First-principles data

DFT (r2SCAN) gives lithium calcium germanate [I-42m] (remark: signs depend on the cell's orientation) an electronic contribution to the Pockels coefficient r63 of 0.32 pm/V and an electronic contribution to the Pockels coefficient r41 of 0.31 pm/V.